r2SCAN gives Hf3Pd4Bi2Sb2 (I-42m) a bulk modulus B of 109 GPa. r2SCAN gives K₆Hg₂O (Fm-3m, cubic) a mean atomic volume of 39.2 Å³/atom.